tetragonal zinc antimonite (ZnSb2O4) (space group #135), Li at the Zn position by r2SCAN with HSE06 band edges (remark: further charges may be stable) -> transition level above valence band (0/-1) 0.71 eV, transition level below conduction band (0/-1) 2.92 eV
monoclinic C8H12N6NiO2S2 (space group #14) by r2SCAN+rVV10 -> volume 11.3 Å³/atom
monoclinic Ge1 O5 Ru1 Sr1 (space group #15), absolute temperature 600 K by DFT (r2SCAN) -> cubic forces at classical thermal displacements percent of harmonic 22, four phonon percent of heat carrying phonons scattering 13, tunnelling percent of conductivity 20
orthorhombic BaCu2Ge3O9·H2O (space group #63) by r2SCAN and HSE06 -> highest polar longitudinal frequency 3415 cm-1
triclinic C15H26O3S (space group #1), at a pressure of 0.5 GPa by rVV10 -> hole mass (harmonic mean over directions) 4.237 m_e
orthorhombic hafnium zinc nitride Hf2ZnN (space group #63) by DFT (r2SCAN) -> magnetic moment 0.00 μB/atom
P63/mmc Os (10-11) contact on Cm ScAl3N4 (010) [wurtzite (11-20)] by r2SCAN+rVV10 with HSE06 band edges (remark: this method failed a lab check: a barrier's change between two metals on one substrate) -> electron barrier 2.63 eV, hole barrier 2.41 eV
orthorhombic molybdenum chromium boride MoCrB3 (space group #63) by DFT (r2SCAN) -> magnetic moment 0.00 μB/atom